Task: estimate the r²SCAN+rVV10 result for In$_4$GeSb$_2$Te (I-42m, No. 121) (at 600 K).
Answer: median mean free path Λ of thermal energy carriers 57 nm, median v$_g$ of heat-carrying phonons 1.8 km s⁻¹ and median lifetime of heat-carrying phonons 32 ps

Task: estimate the r²SCAN+U result for MnAlIrO$_6$ (P-31c, No. 163) (at 300 K).
Answer: median mean free path Λ of thermal energy carriers 35 nm, median v$_g$ of heat-carrying phonons 3.6 km s⁻¹ and median lifetime of heat-carrying phonons 10 ps

Q: What does r²SCAN+rVV10 give for hexagonal ZnIn2S4 (P-3m1) (at 300 K)?
A: The median mean free path Λ of thermal energy carriers is 30 nm, the median v$_g$ of heat-carrying phonons is 2.1 km s⁻¹ and the median lifetime of heat-carrying phonons is 13 ps.

Task: estimate the r²SCAN+U result for Mn2TiO4 (P4322) (at 600 K).
Answer: median mean free path Λ of thermal energy carriers 41 nm, median v$_g$ of heat-carrying phonons 3.6 km s⁻¹ and median lifetime of heat-carrying phonons 10 ps